When VPd<sub>15</sub>B<sub>8</sub> (space group Cm) is calculated with DFT (LDA), the magnetic moment is 0.00 μ_B/atom.
When MnFeZn4 (space group P4/mmm) is calculated with DFT-r2SCAN, the magnetic moment is 1.07 μ_B/atom.
We ran r2SCAN+U on MgNiAu<sub>2</sub>O<sub>6</sub> (space group C2/c) and found that its magnetic moment is 0.00 μ_B/atom.
When BaFeSi4O10 (space group P4/ncc) is calculated with vdW-DF2 (remark: in its own antiferromagnetic order), the magnetic moment is 0.00 μ_B/atom.